With r2SCAN meta-GGA, we obtain for CaPd2Sb (space group R-3m, rhombohedral) a reflectance trough wavelength of 440 nm and a reflectance at the dip of 26 %.

With r2SCAN meta-GGA, we obtain for Mg2ZrRh4Ge (space group P4/mmm, tetragonal) a reflectance trough wavelength of 690 nm and a reflectance at the dip of 50 %.

Calculations on SrAu3Al3 (space group Pmmn, orthorhombic) with r2SCAN meta-GGA yield a reflectance trough wavelength of 470 nm and a reflectance at the dip of 46 %.

With r2SCAN meta-GGA, we obtain for Ca3Ni3Ga8 (space group Immm, orthorhombic) a reflectance trough wavelength of 460 nm and a reflectance at the dip of 50 %.

Calculations on La3RuIn (space group P63/mmc, hexagonal) with r2SCAN meta-GGA yield a reflectance trough wavelength of 500 nm and a reflectance at the dip of 46 %.

With r2SCAN+rVV10, we obtain for stannite-type Cu2HgGeTe4 a reflectance trough wavelength of 550 nm and a reflectance at the dip of 32 %.

Calculations on LaCuAgIn (space group F-43m, cubic) with r2SCAN meta-GGA yield a reflectance trough wavelength of 420 nm and a reflectance at the dip of 36 %.

Calculations on Ca2Mg (space group I4/mmm, tetragonal) with r2SCAN meta-GGA yield a reflectance trough wavelength of 420 nm and a reflectance at the dip of 50 %.

Calculations on BaAg2O3 (space group Pmmn) with r2SCAN meta-GGA yield a reflectance trough wavelength of 410 nm and a reflectance at the dip of 16 %.

With r2SCAN meta-GGA, we obtain for ScRhPtAl (space group F-43m) a reflectance trough wavelength of 520 nm and a reflectance at the dip of 32 %.

With r2SCAN meta-GGA, we obtain for Sc6CoP2 (space group P-62m, hexagonal) a reflectance trough wavelength of 430 nm and a reflectance at the dip of 35 %.

Calculations on Ba2ZnFeO6 (space group Fm-3m, cubic) with r2SCAN+U yield a reflectance trough wavelength of 460 nm and a reflectance at the dip of 18 %.

With r2SCAN+rVV10, we obtain for Ca6IrTe2 (space group P-62m) a reflectance trough wavelength of 650 nm and a reflectance at the dip of 36 %.

With r2SCAN meta-GGA, we obtain for V5Cr4Au (space group P4/mmm, tetragonal) a reflectance trough wavelength of 660 nm and a reflectance at the dip of 50 %.

Calculations on Sr3Ga3Si (space group C2/m, monoclinic) with r2SCAN meta-GGA yield a reflectance trough wavelength of 470 nm and a reflectance at the dip of 45 %.

With r2SCAN meta-GGA, we obtain for YIrAs (space group I41md, tetragonal) a reflectance trough wavelength of 610 nm and a reflectance at the dip of 45 %.

With r2SCAN meta-GGA, we obtain for Sc3Ni2Sn4 (space group C2/m) a reflectance trough wavelength of 700 nm and a reflectance at the dip of 47 %.

With r2SCAN meta-GGA, we obtain for NbRuPd2 (space group P4/mmm, tetragonal) a reflectance trough wavelength of 430 nm and a reflectance at the dip of 63 %.

Calculations on MoRh6Ga (space group P4/mmm, tetragonal) with r2SCAN meta-GGA yield a reflectance trough wavelength of 720 nm and a reflectance at the dip of 67 %.

With r2SCAN meta-GGA, we obtain for RuAgZn2 (space group P4/mmm, tetragonal) a reflectance trough wavelength of 450 nm and a reflectance at the dip of 43 %.

With r2SCAN meta-GGA, we obtain for ordered Zr0.5Ti0.5Rh3 (space group P63/mmc, hexagonal) a reflectance trough wavelength of 670 nm and a reflectance at the dip of 57 %.

Calculations on ScPdAgIn (space group F-43m, cubic) with r2SCAN meta-GGA yield a reflectance trough wavelength of 480 nm and a reflectance at the dip of 29 %.

Calculations on Y2FeCo3Si4 (space group P-4m2, tetragonal) with r2SCAN meta-GGA yield a reflectance trough wavelength of 480 nm and a reflectance at the dip of 38 %.

Calculations on La8O5N3 (space group R-3m, rhombohedral) with r2SCAN meta-GGA yield a reflectance trough wavelength of 490 nm and a reflectance at the dip of 2 %.